1. Mn3Fe2Pt (space group P3m1): LDA (remark: not the ground state) total magnetization per formula unit 14.81 μ_B
2. Hf2TiBi2 (space group Cmc21): r2SCAN magnetic moment 0.29 μB per formula unit